DFT results

Task: estimate the PBEsol result for In₄GaP₅ in Imm2, no. 44.
Answer: conventional cell volume (20 atoms) 485.1 Å³

Task: estimate the r2SCAN+rVV10 result for NbS₄ in P1̄, no. 2.
Answer: conventional cell volume 236.9 Å³, number of formula units Z 2 and volume per atom 23.69 Å³

Q: What does r2SCAN+rVV10 give for Li₂Si₆O₁₃ in P1̄, no. 2?
A: The conventional cell volume (Z = 2) is 564.1 Å³.

Task: estimate the r2SCAN+rVV10 result for C₁₃H₉Cu₂N₃O₄ in Pc, no. 7.
Answer: conventional cell volume 626.2 Å³ and number of formula units Z 2

Q: What does r2SCAN+rVV10 give for NaLi₉Pt₇As₄ in P6̄, no. 174?
A: The conventional cell volume (21 atoms) is 313.9 Å³.

Q: What does PBE0 give for Pb₂Nb₂O₃(SeO₃)₄ in C2/c, no. 15?
A: The conventional cell volume (92 atoms) is 1468 Å³.

Task: estimate the SevenNet-l3i5 (machine-learned potential) result for PdCoNi₆ in R3̄m, no. 166.
Answer: conventional cell volume (hexagonal axes) 276.0 Å³ and number of atoms in the cell 24

Task: estimate the HSE06 result for BeIn2O4 in I4/mmm.
Answer: conventional cell volume 135.0 Å³ and number of formula units Z 2

Task: estimate the r2SCAN+rVV10 result for Hf₃Al in P6₃/mmc, no. 194.
Answer: conventional cell volume (8 atoms) 160.6 Å³

Q: What does PET-OMat-S+D3(BJ) (machine-learned potential) give for Sn₂Se₃S in C2, no. 5 (remark: doubtful: it relaxed to a cell whose proportions differ from the given one's by over 8%)?
A: The conventional cell volume is 345.7 Å³ and the number of atoms in the cell is 12.

Q: What does r2SCAN+D3(BJ) give for germanium carbide in P3m1, no. 156?
A: The conventional cell volume (20 atoms) is 235.9 Å³.

Task: estimate the PBEsol result for SnZn₄S₅ in Imm2, no. 44.
Answer: conventional cell volume 425.0 Å³ and number of atoms in the cell 20

Q: What does EAM (force field) give for CoPd in R3̄m, no. 166?
A: The conventional cell volume (hexagonal axes) is 79.26 Å³ and the number of formula units Z is 3.

Task: estimate the r2SCAN result for HgPb₃STe₃ in R3m, no. 160.
Answer: conventional cell volume (hexagonal axes, 24 atoms) 977.1 Å³ and volume per atom 40.71 Å³

Q: What does r2SCAN give for CsCl₂F in R3m, no. 160?
A: The conventional cell volume (hexagonal axes) is 334.7 Å³ and the number of atoms in the cell is 12.

Q: What does r2SCAN give for CoAlGe in I4̄m2, no. 119?
A: The conventional cell volume (Z = 2) is 86.09 Å³.

Q: What does r2SCAN+rVV10 give for Rb₂LiAuI₆ in I4/mmm, no. 139?
A: The conventional cell volume is 791.6 Å³ and the number of formula units Z is 2.

Task: estimate the BEEF-vdW result for MoNi6Zn in P4/mmm.
Answer: conventional cell volume (Z = 1) 94.53 Å³

Task: estimate the PET-OMAD-S (machine-learned potential) result for Cu2GeS3 in Imm2.
Answer: conventional cell volume (Z = 2) 215.1 Å³

Q: What does MACE-MPA-0 (machine-learned potential) give for Ir₂Si in P6₃/mmc, no. 194?
A: The conventional cell volume is 82.79 Å³ and the number of formula units Z is 2.

Q: What does HSE06 give for CdMgZnSSe₂ in Cc, no. 9?
A: The conventional cell volume (24 atoms) is 597.3 Å³ and the volume per atom is 24.89 Å³.

Task: estimate the PBEsol result for CdZnTe₂ in Pna2₁, no. 33.
Answer: conventional cell volume 494.8 Å³, number of atoms in the cell 16 and volume per atom 30.92 Å³

Task: estimate the PBE result for Ti₃CoAl₂C in Fd3̄m, no. 227.
Answer: conventional cell volume (112 atoms) 1493 Å³

Q: What does PET-OMAD-S (machine-learned potential) give for Nb₈Ir in Fmmm, no. 69?
A: The conventional cell volume (Z = 4) is 615.4 Å³.

Q: What does PET-OMat-S (machine-learned potential) give for PdSi₂ in Fm3̄m, no. 225?
A: The conventional cell volume is 195.3 Å³ and the number of formula units Z is 4.

Task: estimate the HSE06 result for Y₄N₂Br₃Cl₃ in Cm, no. 8.
Answer: conventional cell volume 640.3 Å³ and number of formula units Z 2

Q: What does PBEsol give for Zn₃Te₂S in Cmc2₁, no. 36?
A: The conventional cell volume is 593.6 Å³ and the number of atoms in the cell is 24.

Q: What does PBEsol give for MgPt₆Si in P4/mmm, no. 123?
A: The conventional cell volume (Z = 1) is 117.0 Å³.

Task: estimate the PBE result for Y₃Cr₂Si₃ in Cmcm, no. 63.
Answer: conventional cell volume (32 atoms) 628.2 Å³ and volume per atom 19.63 Å³

Q: What does PBEsol give for chalcopyrite silver aluminum sulfide?
A: The conventional cell volume is 330.8 Å³ and the number of formula units Z is 4.

Task: estimate the r2SCAN result for LiAgInF5 in C2/c.
Answer: conventional cell volume 454.4 Å³ and number of atoms in the cell 32

Q: What does PET-MAD-S 1.6 (machine-learned potential) give for zinc-blende copper(I) bromide?
A: The conventional cell volume (Z = 4) is 180.1 Å³ and the volume per atom is 22.52 Å³.